{"formula": "CdMn₃Ti₂O₈", "sg": "C222₁, orthorhombic", "xc": "r2SCAN+U", "magnetic moment [Bohr magnetons per atom]": 0.00}
{"formula": "Fe₃GeN", "sg": "Cmcm, orthorhombic", "xc": "PBEsol", "magnetic moment [Bohr magnetons per atom]": 0.75}
{"formula": "CrTeSe₄", "sg": "C2/m, monoclinic", "xc": "r2SCAN+rVV10", "magnetic moment [Bohr magnetons per atom]": 0.00}
{"formula": "LiCa₂C₃H", "sg": "P4/mbm, tetragonal", "xc": "r2SCAN+rVV10", "magnetic moment [Bohr magnetons per atom]": 0.00}
{"formula": "RbK3O", "sg": "Cmcm", "xc": "PBEsol", "magnetic moment [Bohr magnetons per atom]": 0.00}
{"formula": "Na₃Zn₂O₄", "sg": "Pnnm, orthorhombic", "xc": "r2SCAN", "magnetic moment [Bohr magnetons per atom]": 0.08}
{"formula": "C20H22Cl2CuN2O2", "sg": "P-1", "xc": "r2SCAN+rVV10", "magnetic moment [Bohr magnetons per atom]": 0.02}
{"formula": "BVO", "sg": "Pnna, orthorhombic", "xc": "r2SCAN+rVV10", "magnetic moment [Bohr magnetons per atom]": 0.00}
{"formula": "AgMgCr₂O₈", "sg": "C2/m, monoclinic", "xc": "r2SCAN", "magnetic moment [Bohr magnetons per atom]": 0.00}
{"formula": "CrCo₂In", "sg": "Fm-3m, cubic", "case": "in the unit cell of TiCo₂In", "xc": "PBEsol", "magnetic moment [Bohr magnetons per atom]": 0.79, "measured": "unstrained CrCo2In (Heusler, Fm-3m): saturation moment per atom = 0.275 μB"}
{"formula": "Y6NiPt", "sg": "Pmc21", "xc": "r2SCAN", "magnetic moment [Bohr magnetons per atom]": 0.17}
{"formula": "PrZrCl₇", "sg": "P4₂/mmc, tetragonal", "xc": "r2SCAN+rVV10", "remark": "4f moments left out", "magnetic moment [Bohr magnetons per atom]": 0.00}
{"formula": "Tl₂CuI₂F₂", "sg": "P-1, triclinic", "xc": "r2SCAN+U+rVV10", "magnetic moment [Bohr magnetons per atom]": 0.00}
{"formula": "calcium ruthenium trioxide", "sg": "Pnma, orthorhombic", "xc": "r2SCAN", "magnetic moment [Bohr magnetons per atom]": 0.40}
{"formula": "Cu₃In₂Ga₃P₂S₆", "sg": "I-43m, cubic", "xc": "r2SCAN+rVV10", "magnetic moment [Bohr magnetons per atom]": 0.00}
{"formula": "Ba₁₂In₃O₄", "sg": "Im-3, cubic", "xc": "r2SCAN+rVV10", "magnetic moment [Bohr magnetons per atom]": 0.00}
{"formula": "tin(II) telluride", "sg": "Pnma, orthorhombic", "xc": "optB86b-vdW", "magnetic moment [Bohr magnetons per atom]": 0.00}
{"formula": "La2GaTe", "sg": "R-3m", "xc": "r2SCAN+rVV10", "magnetic moment [Bohr magnetons per atom]": 0.00}
{"formula": "V₂AsSe", "sg": "P-6m2, hexagonal", "xc": "r2SCAN", "magnetic moment [Bohr magnetons per atom]": 0.00}
{"formula": "Na₄Sc₃MoO₈", "sg": "R-3m, rhombohedral", "xc": "r2SCAN+U", "magnetic moment [Bohr magnetons per atom]": 0.00}
{"formula": "Ba₂CuNpS₅", "sg": "Cmc2₁, orthorhombic", "xc": "r2SCAN+rVV10", "magnetic moment [Bohr magnetons per atom]": 0.00}
{"formula": "Fe₈Co₂Ge", "sg": "C2/m, monoclinic", "xc": "r2SCAN", "magnetic moment [Bohr magnetons per atom]": 2.27}
{"formula": "chromium(III) phosphate", "sg": "Pnma, orthorhombic", "xc": "r2SCAN+U", "magnetic moment [Bohr magnetons per atom]": 0.00}
{"formula": "ZrCu₂Zn", "sg": "Fm-3m, cubic", "xc": "r2SCAN", "magnetic moment [Bohr magnetons per atom]": 0.00}